Computed values

Ca2CrO7P (Cm, monoclinic) by r²SCAN+U → electron effective mass m_e* along the c direction 1.7 m_e, effective electron mass along a* 11 m_e, m_e* along b 46 m_e